Computed values

Compound & Space group & Case & Theory & Result \\
\hline
Nb$_2$ZrC$_3$ & P-3m1 & using the Hf$_2$ZrC$_3$ cell parameters & DFT-PBEsol & bulk resistivity at room temperature 36 micro-ohm cm \\
Y$_2$Ir$_3$Al$_9$ & Cmcm & - & r2SCAN, quasi-harmonic to first order & r²SCAN orientation-averaged coefficient of linear thermal expansion at 300 K 8.4 ppm/K; average linear thermal expansion coefficient from 300 to 1000 K calculated with r2SCAN 9.1 ppm/K; mode-averaged Grüneisen parameter at 300 K calculated with the r²SCAN functional 1.54; r2SCAN thermal pressure coefficient at 300 K 3.43 MPa/K \\
MoF3 & Pm-3m & transition: Néel & r2SCAN+U fit to orders, mean field & T_N^MF (total-energy mapping) 355 K \\
Pd$_2$AlSi & Fm-3m & - & PBEsol with the coupling to phonons & electronic specific heat coefficient γ 4.98 mJ/(mol K²) \\
Cs2InAlH6 & Fm-3m & - & DFT-r2SCAN & net magnetization 0.0 Bohr magnetons per atom \\
NaTlS & R-3m & - & r2SCAN+rVV10 & ΔE$_f$ -0.8 eV/atom \\
TlYSe$_2$ & R-3m & - & DFT-PBEsol & frequency of the lowest Γ-point optical mode (negative values denote imaginary frequencies) 46.68 cm⁻¹; average ε$_∞$ 8.664; isotropically averaged linear thermal expansion coefficient (TEC) at 300 K 17.49 ppm/K; in-plane (⊥ c) coefficient of linear thermal expansion at 300 K 13.70 ppm/K; CTE ∥ c at 300 K 25.07 ppm/K; mode-averaged Grüneisen parameter at T = 300 K 1.622 \\
CaBr$_2$·2H$_2$O & C2/m & - & r2SCAN+D3 & mass per unit volume 2.64 g/cm^3; energy relative to competing phases 7 meV/atom \\